DFT-PBEsol predicts that zinc-blende InSb (F-43m) has a volume of the conventional unit cell (8 atoms) of 277.3 Å³. PBE+D3(BJ) gives Ti2AsPCl2 (Pm) a volume of the conventional unit cell (6 atoms) of 119.2 Å³. r2SCANh predicts that La2MoO6 (I41/acd, No. 142) has a volume of the conventional unit cell (72 atoms) of 1076 Å³ and a volume per atom of 14.95 Å³. DFT (LDA) predicts that Hf2WMoSi8 (Cmm2, No. 35) has a volume of the conventional unit cell of 342.6 Å³ and a number of atoms in the cell of 24. DFT (r2SCAN) gives alpha-quartz-type BeF2 a volume of the conventional unit cell of 97.47 Å³ and a number of atoms in the cell of 9. vdW-DF3-opt2 predicts that Ta2SnS4Se2 (P3m1) has a volume of the conventional unit cell of 192.9 Å³ and a number of atoms in the cell of 9. rVV10 gives CrGaS3 (Cmc21) a volume of the conventional unit cell of 395.4 Å³ and a number of formula units Z of 4. r2SCAN+U+rVV10 predicts that Mn3Cl7F (Cm) has a volume of the conventional unit cell of 478.3 Å³ and a number of atoms in the cell of 22. PET-OMat-S (machine-learned potential) gives ScAl2 (P6/mmm, No. 191) a volume of the conventional unit cell (Z = 1) of 55.13 Å³. DFT (r2SCAN) predicts that Ba12Ni2Sn5 (P-6, No. 174) has a volume of the conventional unit cell of 776.7 Å³ and a number of atoms in the cell of 19. SevenNet-0 (machine-learned potential) predicts that Al3Co (Pm-3m, No. 221) has a volume of the conventional unit cell (4 atoms) of 55.19 Å³. r2SCAN+rVV10 predicts that Na2TlGdCl6 (R-3, No. 148) has a volume of the conventional unit cell (hexagonal axes) of 886.2 Å³ and a number of formula units Z of 3. DFT (r2SCAN) gives NiPt3 (P-1, No. 2) a volume of the conventional unit cell of 346.8 Å³ and a number of atoms in the cell of 24. DFT (r2SCAN) gives Ti4Nb2GaAlH2 (C2, No. 5) a volume of the conventional unit cell of 275.6 Å³, a number of atoms in the cell of 20 and a volume per atom of 13.78 Å³. r2SCAN+rVV10 predicts that K2ZnTe2 (P42/mcm) has a volume of the conventional unit cell (10 atoms) of 345.0 Å³. PET-MAD-S 1.6 (machine-learned potential) gives CoNi2CuSn4 (P3m1) a volume of the conventional unit cell (8 atoms) of 138.3 Å³. DFT (r2SCAN) gives CaMo4Au2 (R-3m) a volume of the conventional unit cell (hexagonal axes) of 4310 Å³ and a number of atoms in the cell of 231. DFT-PBEsol predicts that TiNbO4 (P-421m, No. 113) has a volume of the conventional unit cell (12 atoms) of 132.7 Å³. r2SCAN+rVV10 predicts that YAu3P2 (C2/m) has a volume of the conventional unit cell (24 atoms) of 529.7 Å³. PET-OMat-S (machine-learned potential) predicts that Dy4Pt4BiSb3 (P-43m, No. 215) has a volume of the conventional unit cell (Z = 1) of 293.0 Å³. r2SCAN+rVV10 predicts that Ag3Co3Se5S (Cm, No. 8) has a volume of the conventional unit cell of 462.1 Å³ and a number of formula units Z of 2. r2SCAN+U gives Ni3Nb(PO4)4 (Pm) a volume of the conventional unit cell (Z = 1) of 274.8 Å³ and a volume per atom of 11.45 Å³. DFT (r2SCAN) predicts that Ti2V2GaAlC2 (P-6m2, No. 187) has a volume of the conventional unit cell of 101.0 Å³ and a number of formula units Z of 1. SevenNet-0 (machine-learned potential) gives LiAgH2O2 (Pma2) (remark: doubtful: it relaxed to a cell whose proportions differ from the given one's by over 8%) a volume of the conventional unit cell of 125.2 Å³ and a number of atoms in the cell of 12. HSEsol predicts that TaW2Nb (Immm, No. 71) has a volume of the conventional unit cell of 130.8 Å³ and a number of formula units Z of 2. DFT-PBEsol predicts that RbNaO (P4/nmm, No. 129) has a volume of the conventional unit cell of 134.5 Å³ and a number of formula units Z of 2. DFT-PBEsol predicts that LaAgAs (P-6m2, No. 187) has a volume of the conventional unit cell of 69.31 Å³ and a number of formula units Z of 1. HSE06+D3 predicts that CuAlTe2 (I-42d) has a volume of the conventional unit cell (Z = 4) of 420.6 Å³. DFT (r2SCAN) gives ZrFeSi (Pnma, No. 62) a volume of the conventional unit cell (12 atoms) of 184.8 Å³. DFT (r2SCAN) gives Li2PtC2 (P-3m1, No. 164) a volume of the conventional unit cell (Z = 1) of 66.35 Å³. DFT-PBEsol predicts that ScRh4Ir (C2/m, No. 12) has a volume of the conventional unit cell (Z = 4) of 341.3 Å³. DFT (r2SCAN) predicts that Ag2AlH5 (P4/mmm, No. 123) has a volume of the conventional unit cell of 86.78 Å³, a number of formula units Z of 1 and a volume per atom of 10.85 Å³.